Calculated properties

[MGGAC] Hf2S3Se (Pm), sheet, 1 layer: hole mass (harmonic mean over directions) = 0.274 m_e
[r2SCAN+rVV10] Na2TlAsS4 (Pmn2_1, no. 31): field gradient Vzz (As) = -1.21 ×10²¹ V/m², field gradient's asymmetry (As) = 0.20, quadrupole coupling size (As) = 9.13 MHz, highest NQR line (As) = 4.60 MHz